r²SCAN run on hexagonal Sr5InGa5 intermetallic (space group P-6m2, hexagonal) finished: states at the Fermi level = 0.59 per eV per atom
r²SCAN+rVV10 run on monoclinic La6GeP2Se3 (space group C2/m, monoclinic) finished: absorption of a small sphere in water (400 to 700 nm) = 11 μm²/μm³, absorption of a small sphere in water (700 to 1350 nm) = 13 μm²/μm³
r²SCAN+rVV10 run on Bi4MnSe7 (space group Cm) finished: hole mass (at 7° from a) = 0.94 m_e, hole mass (along b) = 1.1 m_e, hole mass (at 7° from the normal to the ab plane) = 2.8 m_e
PET-OMat-S+D3(BJ) (machine-learned potential) run on rhombohedral cadmium zinc telluride (CdZn5Te6) (space group R3m, rhombohedral) finished: lowest optical phonon at the zone centre (negative if imaginary) = 21.67 cm⁻¹, mean lattice thermal conductivity at 300 K = 4.547 W/(m K), lattice thermal conductivity across the c axis at 300 K = 5.141 W/(m K), lattice thermal conductivity along the c axis at 300 K = 3.358 W/(m K), mean lattice thermal conductivity at 300 K with a single isotope of each element = 4.648 W/(m K)
r²SCAN run on tetragonal TiPd15Sn4 intermetallic (space group P4/mmm, tetragonal) finished: mean Bader charge (Ti) = 1.60 e, mean Bader charge (Pd) = -0.34 e, mean Bader charge (Sn) = 0.86 e
SevenNet-0 (machine-learned potential) run on rhombohedral CaPdZnGa intermetallic (space group R3m, rhombohedral), (11-20)-oriented surface, 4.3 Å film finished: surface energy = 0.8 J/m²
r²SCAN run on hexagonal ordered Ta0.5Nb0.5C (space group P-6, hexagonal) finished: lattice constant a = 5.309 Å, lattice constant c = 6.006 Å, density = 10.12 g/cm³, mean distance to the nearest neighbour = 2.158 Å
GGA-PBEsol run on KMgBiI6 (space group P312), +1.5% biaxial strain in the (0001) plane finished: mean electron mass = 0.91 electron masses